compound	space group	functional	result
CdZn3Hg2S5Se	Cm, No. 8	hybrid DFT (HSE06)	volume of the conventional unit cell (24 atoms) 556.9 Å³
Dy2PbN	P63/mmc	DFT (r2SCAN)	volume of the conventional unit cell 168.6 Å³; number of formula units Z 2; volume per atom 21.08 Å³
CaTiSb2	R3m	hybrid DFT (HSE06)	volume of the conventional unit cell (hexagonal axes, 12 atoms) 317.4 Å³
SiC	P63/mmc, No. 194	PBE+D3(BJ)	volume of the conventional unit cell (Z = 2) 32.99 Å³; volume per atom 8.247 Å³
TiCoSi	P-62m, No. 189	DFT (PBEsol)	volume of the conventional unit cell 113.6 Å³; number of formula units Z 3; volume per atom 12.62 Å³
CaFCl	P63/mmc, No. 194	DFT (PBE)	volume of the conventional unit cell 112.3 Å³; number of atoms in the cell 6
Y2Pa2CH3	P3m1	DFT (r2SCAN)	volume of the conventional unit cell 126.0 Å³; number of formula units Z 1
La4SeO3	Pm-3m, No. 221	optPBE-vdW	volume of the conventional unit cell (Z = 1) 166.6 Å³; volume per atom 20.83 Å³
TmAsS	Pnma	DFT (r2SCAN)	volume of the conventional unit cell (12 atoms) 238.9 Å³; volume per atom 19.91 Å³
RbTaO3	R3m, No. 160	r²SCAN+D3(BJ)-ATM	volume of the conventional unit cell (hexagonal axes, 15 atoms) 197.5 Å³
Ti2PdPtSi4	Pm, No. 6	DFT (PBEsol)	volume of the conventional unit cell 121.2 Å³; number of atoms in the cell 8; volume per atom 15.16 Å³
LiSbO2	C2/c, No. 15	vdW-DF2	volume of the conventional unit cell (16 atoms) 274.6 Å³